Calculated properties

PBE run on Zr3Cu4Ge2 (P-62m, No. 189) finished: unit cell volume (Z = 1) = 145.0 Å³, volume per atom = 16.11 Å³